* tetragonal Au3Mg2Ba (P4/mmm): PET-OMat-S (machine-learned potential) volume of the conventional unit cell (Z = 1) 134.1 Å³
* tetragonal PdZr2Hf (P4/mmm): DFT-LDA volume of the conventional unit cell (Z = 1) 76.84 Å³, volume per atom 19.21 Å³
* tetragonal Pd5YCdAsP (P4mm): r2SCAN meta-GGA volume of the conventional unit cell 150.4 Å³, number of atoms in the cell 9, volume per atom 16.71 Å³
* orthorhombic RuTi3 (Immm): optB86b-vdW volume of the conventional unit cell 123.4 Å³, number of formula units Z 2
* hexagonal HgNb2Ti4B10O2 (P-6m2): r2SCAN meta-GGA volume of the conventional unit cell (19 atoms) 192.1 Å³
* Cs2CaTe2 (Ibam): r2SCAN+rVV10 volume of the conventional unit cell (Z = 4) 981.6 Å³
* defect chalcopyrite cadmium indium selenide (I-4): DFT (PBEsol) volume of the conventional unit cell (Z = 2) 394.9 Å³
* Co4NiAl5 (P4/mmm): r2SCAN meta-GGA volume of the conventional unit cell (Z = 1) 113.6 Å³
* Hf2TiTe6 (R-3): rVV10 volume of the conventional unit cell (hexagonal axes) 817.4 Å³, number of formula units Z 3, volume per atom 30.27 Å³
* orthorhombic InAlZr2 (Pmmm): PET-OMAD-S (machine-learned potential) volume of the conventional unit cell 79.92 Å³, number of formula units Z 1, volume per atom 19.98 Å³
* rocksalt gallium(III) phosphide: PET-OMat-S (machine-learned potential) volume of the conventional unit cell 137.5 Å³, number of atoms in the cell 8, volume per atom 17.19 Å³
* tetragonal Cu2Sc3Mg (P4/mmm): HISS+SOC volume of the conventional unit cell 117.3 Å³, number of formula units Z 1, volume per atom 19.55 Å³
* CuAl2-type CuIn2 (I4/mcm): MACE-MPA-0 (machine-learned potential) volume of the conventional unit cell 243.5 Å³, number of atoms in the cell 12
* cubic ordered In0.75Ga0.25P (P-43m): DFT-LDA volume of the conventional unit cell (8 atoms) 189.4 Å³, volume per atom 23.67 Å³
* orthorhombic CdMg2S3 (Cmc21): PBEsol+D3 volume of the conventional unit cell 555.7 Å³, number of atoms in the cell 24
* Nb10Pb7 (P-31m): DFT (PBEsol) volume of the conventional unit cell (17 atoms) 350.5 Å³